DFT results

| compound | symmetry | system | theory | remark | result |
|---|---|---|---|---|---|
| Au<sub>2</sub>BaO<sub>4</sub> | I4<sub>1</sub>/a | substitutional C on the O site | r2SCAN with HSE06 band edges | further charges may be stable | luminescence band width at room temperature for capture of a hole by the defect with charge -1 0.36 eV |
| tetragonal zircon BiO<sub>4</sub>V | - | substitutional Sn on the Bi site | r2SCAN with HSE06 band edges | - | luminescence band width at room temperature for capture of a hole by the defect with charge -1 0.56 eV |
| orthorhombic BaO<sub>3</sub>Si | - | substitutional N on the O site, 4a position with (x, y, z) = (0.18, 0.28, 0.54) | r2SCAN with HSE06 band edges | - | PL band width W(300 K) for electron capture by the 0 state 0.76 eV |
| cinnabar (HgS) | P3221 | Ag on Hg's site | r2SCAN+rVV10 with HSE06 band edges | - | PL band width W(300 K) for electron capture by the 0 state 0.30 eV |
| As<sub>2</sub>HfO<sub>7</sub> | P2<sub>1</sub>/c | substitutional Co on the Hf site | r2SCAN with HSE06 band edges | further charges may be stable | PL band width W(300 K) for electron capture by the 0 state 0.62 eV |
| B<sub>4</sub>Ba<sub>2</sub>Se<sub>13</sub> | P2<sub>1</sub>/c | substitutional I on the Se site, 4e (0.46, 0.23, 0.94) | r2SCAN with HSE06 band edges | - | PL band width W(300 K) for electron capture by the 0 state 0.46 eV |
| AlB<sub>3</sub>Ba<sub>3</sub>O<sub>9</sub> | R-3 | interstitial O | r2SCAN with HSE06 band edges | - | PL band width W(300 K) for electron capture by the -1 state 0.90 eV |
| AlO<sub>4</sub>Ta | I4<sub>1</sub>md | substitutional Si on the Al site | r2SCAN with HSE06 band edges | further charges may be stable | luminescence band width at room temperature for capture of a hole by the defect with charge 0 0.68 eV |
| MgS<sub>5</sub>Zn<sub>4</sub> | P3m1 | substitutional Li on the Mg site, 1a position with (x, y, z) = (0, 0, 0) | r2SCAN with HSE06 band edges | further charges may be stable | PL band width W(300 K) for electron capture by the 0 state 0.41 eV |
| Hf<sub>3</sub>O<sub>8</sub>Zr | P-1 | substitutional Al on the Hf site, atomic position 2i: 0.22, 0.21, 0.98 | r2SCAN with HSE06 band edges | - | PL band width W(300 K) for electron capture by the 0 state 0.68 eV |
| m-O<sub>2</sub>Zr | - | substitutional F on the O site, 4e (0.43, 0.17, 0.66) | DD-RSH-CAM | further charges may be stable | luminescence band width at room temperature for capture of a hole by the defect with charge 0 0.64 eV |
| SnTe3O8 | Ia-3 | Te on Sn's site | r2SCAN with HSE06 band edges | further charges may be stable | PL band width W(300 K) for electron capture by the +1 state 0.68 eV |